Simulation summary

Q: What does r2SCAN+D3(BJ) give for ordered SiSbTe₀.₅Se₂.₅ in P1, #1 (at 1 GPa)?
A: The softest optical mode frequency at q = 0 (negative if unstable) is 41.57 1/cm.

Q: What does r²SCAN give for cubic double perovskite lead scandium tantalate (remark: has imaginary modes)?
A: The clamped-ion dielectric permittivity ε(∞) is 6.17, the refractive index (RI) is 2.48, the double refraction is 0.000, the below-gap reflectance is 0.181, the high-frequency polarizability α_∞ is 20.3 Å³ per formula unit and the frequency of the highest polar LO mode is 698 1/cm.
When Pb2ScTaO6 (perovskite) is measured, the refractive index is 2.471 (single crystal, at 633 nm, prism critical angle).